GaRu3 (space group No. 194) | RPBE | magnetic moment per formula unit 0.80 μB